Calculated properties

| formula | symmetry | theory | hole-band spin splitting [meV] | α (VB spin splitting) [eV Å] | ΔSO (conduction band) [eV] | conduction band spin-splitting energy [meV] | SOC-induced spin-splitting parameter α (conduction band) [eV Å] |
|---|---|---|---|---|---|---|---|
| CuTaF6 | I4/m | r2SCAN + spin-orbit coupling | 0.00 | 0.00 | 0.48 | 0.00 | 0.00 |